DFT results

- hollandite-type Mn4AgO8: DFT (r2SCAN) maximum local moment m_max 2.40 Bohr magnetons, magnetic polarization J 0.00 T, unsigned degree of spin polarisation at EF 0.0 %, magnetic energy difference ΔE = E_other − EFM (lowest-energy other order) -14.5 meV per magnetic atom
- ReTa3S6 (P63/mcm, no. 193): DFT (r2SCAN) total magnetic moment per atom 0.00 Bohr magnetons per atom
- YOBr (P4/nmm, no. 129): r2SCAN+D4 total magnetic moment per atom 0.00 Bohr magnetons per atom
- SrLaMnO4 (I4mm), double counting: following, kelvin: 600: PBEsol+DMFT at 600 K, paramagnetic PM-phase electronic gap within DMFT 0.6 eV, largest long-lived local moment along one axis in paramagnetic DMFT 3.8 Bohr magnetons, maximum root-mean-square z component of the instantaneous local moment in DMFT 3.93 Bohr magnetons
- CuTi3O (Cmcm, no. 63): DFT (r2SCAN) mass density 5.71 g/cm3, energy above the lowest-energy combination of other phases 25 meV/atom, energy of cohesion 5.41 eV atom⁻¹, density of states at the Fermi energy 0.74 per eV per atom
- CsAcC2O6 (C2/c, no. 15): DFT (r2SCAN) energy above the lowest-energy combination of other phases -23 meV/atom
- Zn2Au (Fm-3m, no. 225): WC density of electronic states g(E) within roughly 0.2 eV on either side of the Fermi level 0.359 states/eV per atom, average vF 11.42 10⁵ m/s
- Nb2TaHfN4 (P3m1, no. 156): PET-MAD-S 1.6 (machine-learned potential) Hill shear modulus 206.7 GPa, Hill-averaged Young's modulus 489.1 GPa, elastic constant C11 517.1 GPa, elastic constant C12 120.5 GPa, elastic constant C13 96.90 GPa, elastic constant C33 662.5 GPa
- zinc blende ZnS, under biaxial strain of +2.4% in the (001) plane: DFT (LDA) E(ε) − E(0) 6.518 meV/atom, ⟨σ∥⟩ (tension positive) 2.280 GPa
- ThMn2PbO6 (Pmc21, no. 26): PBE+U mean atomic volume 12.8 Å³/atom
- AgBr (Cmcm, no. 63): vdW-DF-cx enthalpy of formation -0.26 eV atom⁻¹; vs experimental value: AgBr (Fm-3m): formation enthalpy -100.37 kJ/mol (298 K)
- ordered Mg0.5Zn0.5O (P3m1, no. 156), under biaxial strain of +1% in the (0001) plane: DFT (PBEsol) mean atomic volume 11.9 Å³/atom
- SiC (P3m1, no. 156), -2% strain applied along the [1-100] axis: PET-OMAD-S (machine-learned potential) average lattice thermal conductivity at 300 K 319.0 W/(m·K), lattice thermal conductivity perpendicular to the c axis at 300 K 370.0 W/(m·K), lattice thermal conductivity in the c direction at 300 K 217.1 W/(m·K), direction-averaged lattice contribution to the thermal conductivity at 300 K with every element isotopically pure 359.7 W/(m·K); vs experimental value: unstrained SiC (4H, P63mc): thermal conductivity 345 W/(m K) (single crystal, along c, 300 K, semi-insulating); unstrained SiC (6H, P63mc): thermal conductivity 490 W/(m K) (single crystal, in the basal plane, 300 K, high purity); unstrained SiC (phase not stated): thermal conductivity 4.9 W/(cm K) (300 K)
- Sn3PdCo2Hf3 (P-62m, no. 189): DFT (r2SCAN) maximum local moment m_max 1.09 Bohr magnetons, magnetic polarization J 0.00 T, unsigned degree of spin polarisation at EF 0.0 %, magnetic energy difference ΔE = E_other − EFM (lowest-energy other order) -117 meV per magnetic atom
- wurtzite GeC, under biaxial strain of +2% in the (0001) plane, other dimensions fixed: mBJ calculated minimum direct band gap 3.063 eV
- Cs2AuO2Br (Cmcm): hybrid DFT (HSE06) calculated band gap 3.28 eV
- Zr3Mo3Si2P (P-62m): DFT (PBE) total magnetic moment per atom 0.00 Bohr magnetons per atom
- Mn3ZnC (Pm-3m): DFT (r2SCAN) mass density 6.43 g/cm3, energy of cohesion 3.87 eV atom⁻¹, density of states at the Fermi energy 0.38 per eV per atom
- TaCu2LiSe4 (Pma2, no. 28): DFT (PBE) mean atomic volume 24.7 Å³/atom
- O3-ScNaO2 (R-3m, no. 166), under biaxial strain of +1% in the (0001) plane: DFT (r2SCAN) E(ε) − E(0) 2.287 meV/atom, ⟨σ∥⟩ (tension positive) 3.286 GPa
- IrNa3F6 (R-3, no. 148): r2SCAN, of the electrons alone, at long wavelengths optical birefringence 0.030, refractive index (RI) 1.467
- Ti2H5 (R-3m, no. 166): DFT (PBEsol) enthalpy of formation -0.45 eV atom⁻¹
- WCrSr2O6 double perovskite (I4/m, no. 87): r2SCAN+U mass density 6.93 g/cm3
- Tl3Mg5Tm (Amm2, no. 38): the free ion's multiplets theoretical free-ion effective moment per f ion at 300 K 7.6 Bohr magnetons